La2NiGa (space group P4/mmm, no. 123) | HSE06 hybrid DFT | DOS near EF (about ±0.2 eV) 0.524 states/eV per atom | mean carrier speed at the Fermi energy 4.502 10⁵ m/s | GH 17.65 GPa | E_VRH 48.13 GPa | c11 93.05 GPa | c12 36.82 GPa
BaWO4(001)–Pd(111) interface | r²SCAN+rVV10 (remark: this method failed a lab check: a work of adhesion's change between two substrates) | W_sep 0.70 J m-2 | work of adhesion Wad (at most 2γ_metal) 0.70 J m-2 | θc 129 °
bismuth scandate (space group R3c, no. 161), at 300 K | r2SCAN meta-GGA | frequency at 50% cumulative lattice thermal conductivity for 100 nm grains 54 1/cm | frequency at 90% cumulative lattice thermal conductivity for 100 nm grains 245 1/cm
Sr2Pd3AgAl4 (space group P-4m2, no. 115) | r2SCAN meta-GGA | average partial charge on strontium by Bader partitioning 1.39 e | average partial charge on palladium by Bader partitioning -2.21 e | average partial charge on silver by Bader partitioning -1.30 e | average partial charge on aluminum by Bader partitioning 1.29 e
Sr2RhCu2 (space group Immm) | r2SCAN meta-GGA | plasma frequency 3.94 eV | Fermi velocity vF (rms) 5.55 ×10⁵ m/s | product of electrical resistivity ρ and carrier mean free path λ 18.3 ×10⁻¹⁶ Ω m² | smallest intraband plasma frequency 2.68 eV | largest principal value of ωp 5.28 eV | best-axis ρλ 10.7 ×10⁻¹⁶ Ω m²
ScZrRh (space group Cmcm, no. 63) | r2SCAN meta-GGA | Sc 3d orbital occupancy per atom 1.7 | occupied Sc 3d band centre relative to EF -2.20 eV | Zr 4d orbital occupancy per atom 3.2 | occupied Zr 4d band centre relative to EF -1.92 eV | Rh 4d orbital occupancy per atom 8.4 | occupied Rh 4d band centre relative to EF -2.97 eV
baddeleyite-type HfO2(001)–Cu(111) interface | r²SCAN+rVV10 | interfacial distance 1.75 angstrom
NiGeAs (space group Pmn21), (110) surface, no spin | r2SCAN meta-GGA | work function 4.80 eV
YLuO2H2 (space group P-4m2, no. 115) | r2SCAN meta-GGA | lowest zone-center optical phonon frequency (negative if imaginary) 90.32 1/cm | average ε∞ 4.491 | direction-averaged n(0) 2.119 | birefringence (ne − no) 0.002
KHgSb (space group P63/mmc) | HSE06 + SOC | Seebeck coefficient α at room temperature without doping -259 μV/K | Seebeck coefficient α at 600 K without doping -157 μV/K | Seebeck coefficient α at 900 K without doping -128 μV/K
hexagonal beta-copper thiocyanate, hydrogen interstitial | DD-RSH-CAM | charge-state transition level (0/1+) referenced to the VBM 1.08 eV | charge-state transition level (0/1+) under the CBM 3.42 eV | charge-state transition level (1−/0) referenced to the VBM 2.08 eV | charge-state transition level (1−/0) under the CBM 2.42 eV
EuI3O9 (space group P21/c) | DFT (PBEsol) | atomic volume 14.5 A^3/atom
Sr6Au2Ga (space group Fmmm) | r²SCAN+rVV10 | elastic constant C11 47.7 GPa | elastic constant C12 12.9 GPa | elastic constant C13 20.6 GPa | elastic constant C22 37.2 GPa | elastic constant C23 12.6 GPa | elastic constant C33 47.7 GPa
Tl2SrBe2F8 (space group C2, no. 5) | r²SCAN+rVV10 | Vzz at the Tl nucleus -4.33 ×10²¹ V/m² | asymmetry parameter η of the Tl EFG tensor 0.90 | Vzz at the Sr nucleus -6.99 ×10²¹ V/m² | asymmetry parameter η of the Sr EFG tensor 0.50 | magnitude of the Sr quadrupole coupling constant 51.5 MHz | maximum strontium nuclear quadrupole resonance (NQR) frequency 8.41 MHz
Zr2MnB2 (space group P4/mbm, no. 127) | r2SCAN meta-GGA | spin wave (SW) bandwidth WSW 221 meV | spin-wave velocity vsw (maximum) 47 km/s
Nb5Se2S2 (space group C2/m, no. 12) | r2SCAN meta-GGA | elastic constant C46 0.9 GPa
SrAgP(0001) with a WSe2(0001) overlayer | r²SCAN+rVV10 with HSE06 band edges | valence-band edge of the film above that of the substrate -1.28 eV | conduction-band edge of the film above that of the substrate -0.808 eV
strontium bromide (space group Fm-3m, no. 225), on the lattice of BaBr2 | HSE06 hybrid DFT | calculated electronic band gap 4.95 eV
La3AuC (space group C2/m, no. 12) | r2SCAN meta-GGA | average volume of lanthanum atoms by Bader partitioning 27.8 Å^3 | average volume of gold atoms by Bader partitioning 34.6 Å^3 | average volume of carbon atoms by Bader partitioning 18.6 Å^3
LaZnGe2 (space group P21/m, no. 11) | r2SCAN meta-GGA | mass per unit volume 6.74 g/cm^3
WGeAs (space group C2/m) | r2SCAN meta-GGA | incompressibility 164 GPa
LaYSb (space group P4/nmm) | r²SCAN+rVV10 | elastic constant C11 94.2 GPa | elastic constant C12 46.6 GPa | elastic constant C13 36.6 GPa | elastic constant C33 120 GPa | elastic constant C44 28.1 GPa | elastic constant C66 40.1 GPa
TiB on a GaP(001) substrate | r2SCAN meta-GGA | interfacial energy 1.06 J m-2
perovskite calcium tin oxide, negative charge carriers (e⁻) | HSE06 + SOC | thermoelectric power (TEP) at room temperature with doping of 1e+18 per cubic centimetre -372 μV/K | thermoelectric power (TEP) at room temperature with doping of 1e+19 per cubic centimetre -185 μV/K | thermoelectric power (TEP) at room temperature with doping of 1e+20 per cubic centimetre -55 μV/K
Ba4GeP (space group P4/mmm) | PET-MAD-S 1.6 (machine-learned potential) | ΔEf -0.85 eV/atom
Y2Te2S (space group Ibam, no. 72), at 600 K | r²SCAN+rVV10 | median free path of the heat carriers 4.0 nm | median phonon group velocity (heat-carrying modes) 1.8 km/s | τ_median of heat-conducting phonons 2.1 ps
C10H10N5O6V (space group P-1, no. 2) | HSE06 hybrid DFT | calculated minimum direct energy gap 4.05 eV | calculated band gap with SOC 3.99 eV
K2Mn(CO3)2 (space group R-3m) | r²SCAN+U | nearest-neighbour bond length d(C–O) 1.29 angstrom | nearest-neighbour bond length d(Mn–O) 2.18 angstrom | nearest-neighbour bond length d(K–O) 2.76 angstrom
Rb3La3PuO8 (space group R-3m, no. 166) | r²SCAN+U | magnitude of the La quadrupole coupling constant 118 MHz | maximum lanthanum nuclear quadrupole resonance (NQR) frequency 25.2 MHz
Tl3MoF7 (space group Cm, no. 8) | r²SCAN+U | magnetization 0.11 T
ordered Cs0.5K0.5Br (space group R-3m, no. 166), at 3 GPa | HSE12 | lowest zone-center optical phonon frequency (negative if imaginary) 76.89 1/cm
AlGeTe3 (space group P-31m, no. 162) | r²SCAN+rVV10 | ΔEf -0.29 eV/atom